DFT results

| Compound | Symmetry | Method | Lightness (L*) | CIE a* | Colour coordinate b* | Metric chroma C*ab |
|---|---|---|---|---|---|---|
| SbTe3 | No. 47 | r²SCAN+rVV10 | 96 | 0.00 | 0.00 | 0.00 |